## ordered Hg₀.₅Cd₀.₅Se (P3m1, no. 156)
r2SCAN+rVV10 results
E above hull: 18 meV/atom
cohesive energy (E_coh): 2.34 eV/atom
D_calc: 6.81 g/cm3
formation energy per atom including spin-orbit coupling: -0.477 eV/atom